- Pd$_6$InAs (space group P4/mmm): DFT-r2SCAN formation energy from the elements -0.4 eV/atom
- NiSi$_3$P$_4$ (space group I-42m): HSE06 with spin–orbit coupling intrinsic σ/τ along the a axis at 600 K 0.0027 ×10¹⁸ per Ω m s, intrinsic σ/τ along the a axis at 900 K 0.096 ×10¹⁸ per Ω m s, undoped conductivity σ along lattice vector c divided by scattering time τ at 600 K 0.0021 ×10¹⁸ per Ω m s, undoped conductivity σ along lattice vector c divided by scattering time τ at 900 K 0.070 ×10¹⁸ per Ω m s
- Li$_2$InI$_3$ (space group C2/m): r2SCAN+rVV10 energy above the convex hull 49 meV atom⁻¹, atomisation energy per atom 2.74 eV/atom, volumetric mass density 4.01 g/cm³, heat of formation with spin-orbit effects included -1.019 eV/atom
- disodium selenide (space group Pn-3m), cell parameters taken from Ag$_2$Se: DFT-HSE06 electron effective mass m* 0.29 m0
- SbP$_3$N$_4$ (space group Cm): DFT-r2SCAN first-shell ⟨d⟩ at the P site 1.699 Å
- Ca$_2$NbN$_3$ (space group C2/c): DFT-r2SCAN direction-averaged hole mass m$_h$ (harmonic mean) 0.587 m0
- tau-Sc$_2$Ni$_{21}$B$_6$: DFT-r2SCAN (remark: metallic, and in good metals electrons carry most of the heat) ratio of bulk to shear moduli (K/G) 2.43, longitudinal wave velocity 6.66 km s⁻¹, transverse sound velocity 3.43 km s⁻¹, average sound velocity 3.84 km s⁻¹, characteristic Debye temperature Θ 533 K, minimum lattice thermal conductivity κ$_{min}$ 1.6 W/mK
- Sc2GeSe (space group Pmmn): DFT-r2SCAN interband part of Im ε(ω) at a photon energy of 3 eV 11, interband part of Im ε(ω) at a photon energy of 5 eV 7.0
- HfRuIr$_6$ (space group P4/mmm): DFT-r2SCAN Hf-site V$_{zz}$ -0.66 ×10²¹ V/m², asymmetry parameter η of the Hf EFG tensor 0.00, abs(C$_Q$) for Hf 53.5 MHz, Hf NQR frequency ν$_{NQR}$ (highest line) 11.5 MHz, Ru-site V$_{zz}$ 2.06 ×10²¹ V/m², asymmetry parameter η of the Ru EFG tensor 0.00
- dicalcium silicide (space group Fm-3m): DFT-r2SCAN atomic volume 31 Å3/atom
- Ba$_6$IrN (space group C2/m): r2SCAN+rVV10 closest Ba–N contact distance 2.76 Å, closest Ba–Ir contact distance 2.98 Å
- MnFe$_2$Pt$_5$ (space group Cmmm): DFT-r2SCAN average QTAIM atomic volume of Mn 9.9 Å^3, average QTAIM atomic volume of Fe 9.9 Å^3, average QTAIM atomic volume of Pt 17.3 Å^3